{"formula": "FeMn2Ni", "sg": "P2/m, no. 10", "xc": "PBEsol", "remark": "doubtful; another spin order may be lower", "net magnetic moment [μB per formula unit]": 1.19}
{"formula": "Co3Ga2Li", "sg": "P4/mmm, no. 123", "xc": "r²SCAN+rVV10", "remark": "another spin order may be lower", "net magnetic moment [μB per formula unit]": 2.94}
{"formula": "C2MnO6Pb", "sg": "R-3m, no. 166", "xc": "PBEsol", "remark": "another spin order may be lower", "net magnetic moment [μB per formula unit]": 5.0}
{"formula": "Mn2PtTe6", "sg": "P-31m", "xc": "r²SCAN+rVV10", "net magnetic moment [μB per formula unit]": 6.50}
{"formula": "Cl3CuRb", "sg": "C2/c, no. 15", "xc": "r²SCAN+rVV10", "net magnetic moment [μB per formula unit]": 0.00}
{"formula": "GdP2Pd2", "sg": "I4/mmm, no. 139", "xc": "PBE", "remark": "other calculations of this phase find no net moment", "net magnetic moment [μB per formula unit]": 6.93}
{"formula": "Cl9K2Nb3", "sg": "C2/m, no. 12", "xc": "r²SCAN+rVV10", "net magnetic moment [μB per formula unit]": 0.00}
{"formula": "U2PtC2", "sg": "I4/mmm", "xc": "PBEsol+SOC", "net magnetic moment [μB per formula unit]": 1.76}
{"formula": "RhSbSr4", "sg": "C2/c, no. 15", "xc": "r²SCAN", "net magnetic moment [μB per formula unit]": 0.2}
{"formula": "FePdPt2", "sg": "P4/mmm, no. 123", "xc": "PBEsol", "remark": "other calculations of this phase find no net moment", "net magnetic moment [μB per formula unit]": 4.36}
{"formula": "AuCo2PtTa3", "sg": "Cmmm, no. 65", "xc": "r²SCAN", "net magnetic moment [μB per formula unit]": 0.00}
{"formula": "TlAs4O6Br", "sg": "P6/mmm", "xc": "rev-vdW-DF2", "net magnetic moment [μB per formula unit]": 0.00}